Calculated properties

Formula & Symmetry & Method & Remark & Result \\
\hline
HgCd3S3Te & Cm & Stillinger-Weber (force field) & - & conventional cell volume (16 atoms) 430.6 Å³; volume per atom 26.91 Å³ \\
CuAuCrO5 & P2_1/m & r²SCAN+U & - & conventional cell volume 228.6 Å³; number of atoms in the cell 16 \\
TaMoZn4 & F-43m & GGA-PBEsol & - & conventional cell volume (Z = 4) 332.7 Å³; volume per atom 13.86 Å³ \\
Hf2ZrTiPt4S16 & C2/m & PET-OMat-S+D3(BJ) (machine-learned potential) & - & conventional cell volume 937.9 Å³; number of atoms in the cell 48 \\
NiSiAs & F-43m & GGA-PBE & - & conventional cell volume 185.6 Å³; number of formula units Z 4; volume per atom 15.47 Å³ \\
Rb2Ir3O8 & C2/m & r²SCAN & - & conventional cell volume (26 atoms) 418.1 Å³ \\
Ge6Si3C & R3m & PET-MAD-S 1.6 (machine-learned potential) & - & conventional cell volume (hexagonal axes, Z = 3) 594.2 Å³ \\
Pd4As2Se7 & P1 & r²SCAN & - & conventional cell volume 354.9 Å³; number of formula units Z 1; volume per atom 27.30 Å³ \\
LaGdV2O6 & P4/mmm & CHGNet 0.3.0 (machine-learned potential) & not the ground state & conventional cell volume (10 atoms) 121.0 Å³ \\
BaSnO2S & P4/mmm & PET-MAD-S 1.6 (machine-learned potential) & - & conventional cell volume (5 atoms) 89.15 Å³ \\
AsNO & Cc & r²SCAN & - & conventional cell volume (12 atoms) 178.9 Å³ \\
KLiAuAs & R3m & MACE-MPA-0 (machine-learned potential) & - & conventional cell volume (hexagonal axes, Z = 3) 314.6 Å³ \\